Calculated properties

- nickel cobalt oxide NiCo₅O₁₂ [P-1]: r2SCAN+U+rVV10 net magnetic moment μ 0.00 μ_B/atom
- C14 VBe₂: DFT-r2SCAN net magnetic moment μ 0.00 μ_B/atom
- francium tungsten fluoride FrWF₆ [C2/c]: r2SCAN+U net magnetic moment μ 0.12 μ_B/atom
- yttrium ruthenium oxide Y₃RuO₇ [Amm2]: DFT-r2SCAN net magnetic moment μ 0.00 μ_B/atom